Calculated properties

We ran DFT-LDA on an isolated sheet of CdF2 (isotropic in-plane strain of +1%) and found that its CBM effective mass is 0.54 m_0. When trigonal Li4CrS2Br3 [P-3m1, no. 164] is calculated with r²SCAN, the mass density is 3.52 g cm⁻³, the decomposition energy (negative if stable) is 38 meV atom⁻¹ and the atomization energy per atom is 3.50 eV/atom. We ran rev-vdW-DF2 on tetragonal CaMgSi [P4/nmm, no. 129] and found that its mass density is 2.23 g cm⁻³, its decomposition energy (negative if stable) is 33 meV atom⁻¹ and its total DOS at the Fermi energy is 0.05 per eV per atom. When CeFe8Al4 [I4/mmm] is calculated with r²SCAN, the magnetization M is 1.4 Bohr magnetons per atom. When hexagonal SrAuSn [P6_3/mmc, no. 194] is calculated with r²SCAN, the largest atomic magnetic moment is 0.12 μ_B, the J_s is 0.07 T, the abs(P(E_F)) is 36 % and the ferromagnetic stabilization energy relative to the lowest competing magnetic order is 31 meV per magnetic atom. When LiYPb [F-43m] is calculated with r²SCAN, the magnetization M is 0.0 Bohr magnetons per atom. We ran r²SCAN on rhombohedral CaZrS2 [R-3m, no. 166] and found that its width of the hyperbolic energy window is 0.83 eV, its C* (CIE L*C*h) is 20, its L* is 77, its a* value is -2, its CIE b* is 20 and its lowest plasma energy ħω_p over all polarisations is 2.78 eV. We ran r²SCAN on monoclinic Fe(SeO4)F [C2/c, no. 15] and found that its calculated direct band gap is 1.97 eV.